DFT results

monoclinic NaNi2AlO6 [C2/m, monoclinic] was studied in PBEsol, where its unit cell volume equals 228.2 Å³ and its number of atoms in the cell equals 20. Within PBE, orthorhombic TaRe2P2 [Pmm2, orthorhombic] is found to have a cell volume V (Z = 1) of 75.40 Å³. Within r2SCAN, monoclinic SnGe3SSe3 [Cm, monoclinic] (remark: doubtful: it relaxed to a cell whose proportions differ from the given one's by over 8%) is found to have a unit cell volume of 391.0 Å³, a number of atoms in the cell of 16 and a volume per atom of 24.44 Å³. RbLuF4 [Pmma] was studied in r2SCAN, where its volume of the unit cell equals 213.7 Å³, its number of atoms in the cell equals 12 and its volume per atom equals 17.81 Å³. Within PBEsol, infinite-layer CaCuO2 is found to have a cell volume V of 45.90 Å³, a number of atoms in the cell of 4 and a volume per atom of 11.48 Å³. Within r2SCAN, Li2Si2O5 [Aem2] is found to have a conventional cell volume (36 atoms) of 414.4 Å³. Within PET-OMat-S (machine-learned potential), orthorhombic Co6Pd5Ni [Immm, orthorhombic] (remark: doubtful: it relaxed to a cell whose proportions differ from the given one's by over 8%) is found to have a unit cell volume (24 atoms) of 309.7 Å³. LiGaGe [P63mc] was studied in CHGNet 0.3.0 (machine-learned potential), where its unit cell volume (6 atoms) equals 110.2 Å³. Within EAM (force field), cubic MoNiAl2 [Fm-3m, cubic] is found to have a volume of the conventional unit cell of 243.6 Å³, a number of formula units Z of 4 and a volume per atom of 15.22 Å³. Within PBEsol, tetragonal In2GaAs3 [I-4m2, tetragonal] is found to have a volume of the unit cell (12 atoms) of 316.1 Å³. Within SevenNet-l3i5 (machine-learned potential), trigonal NbZrC [P3m1, trigonal] is found to have a conventional cell volume of 47.48 Å³, a number of formula units Z of 1 and a volume per atom of 15.83 Å³. Within PBE, CoAg [R-3m] is found to have a volume of the unit cell (hexagonal axes, Z = 3) of 87.43 Å³. atokite (Pd3Sn) was studied in rVV10, where its unit cell volume equals 67.64 Å³, its number of formula units Z equals 1 and its volume per atom equals 16.91 Å³. hexagonal Y3ZnNiCuAl3 [P-6, hexagonal] was studied in optB86b-vdW, where its unit cell volume equals 170.7 Å³ and its number of atoms in the cell equals 9. Within LDA, hexagonal yttrium dialuminide (YAl2) [P6/mmm, hexagonal] is found to have a conventional cell volume of 59.65 Å³, a number of atoms in the cell of 3 and a volume per atom of 19.88 Å³. Within r2SCAN, tetragonal ordered Hf0.8Zr0.2Fe [P4/mmm, tetragonal] is found to have a conventional cell volume of 155.2 Å³, a number of atoms in the cell of 10 and a volume per atom of 15.52 Å³.